Calculated properties

Compound  Method  Remark  Result
largely disordered Ru3Lu on amorphous ZrO2 with 4.5 O/nm² between them  DFT (r2SCAN)  a learned potential made the glass; this method failed its lab check  WF_eff 4.079 eV
a-HfSiO4 covered by CoPt  DFT (r2SCAN)  a learned potential made the glass; this method failed a lab check: effective work function on HfO₂  WF_eff 4.900 eV
AgY on amorphous ZrO2  DFT (r2SCAN)  a learned potential made the glass; this method failed a lab check: effective work function on HfO₂  WF_eff 3.61 eV
a-HfO2 covered by crystalline Nb3TaN4, with 4.5 O/nm² at the interface  DFT (r2SCAN)  a learned potential made the glass; this method failed its lab check  WF_eff 4.602 eV
a-Al2O3 covered by Ru3Hf  DFT (r2SCAN)  a learned potential made the glass; this method failed a lab check: effective work function on HfO₂  WF_eff 4.37 eV
a-ZrO2 covered by crystalline NbTc, with 2 O/nm² at the interface  DFT (r2SCAN)  a learned potential made the glass; this method failed its lab check  WF_eff 3.982 eV
a-SiO2 covered by Ru  DFT (r2SCAN)  a learned potential made the glass  WF_eff 4.41 eV; vacuum work function of the electrode cleaved from the insulator 4.59 eV; work per unit area to separate the interface without relaxation 0.842 J m-2
crystalline Ni3Cu on amorphous Al2O3 with 7 O/nm² between them  DFT (r2SCAN)  a learned potential made the glass; this method failed its lab check  WF_eff 6.395 eV
a-ZrO2 covered by crystalline NbPd, with 7 O/nm² at the interface  DFT (r2SCAN)  a learned potential made the glass; this method failed its lab check  WF_eff 3.988 eV
W on amorphous ZrO2  DFT (r2SCAN)  a learned potential made the glass; this method failed a lab check: effective work function on HfO₂  WF_eff 4.05 eV
a-ZrO2 covered by Sb3Ru  DFT (r2SCAN)  a learned potential made the glass; this method failed a lab check: effective work function on HfO₂  WF_eff 4.61 eV
crystalline TaN on amorphous HfO2 with 2 O/nm² between them  DFT (r2SCAN)  a learned potential made the glass; this method failed its lab check  WF_eff 4.966 eV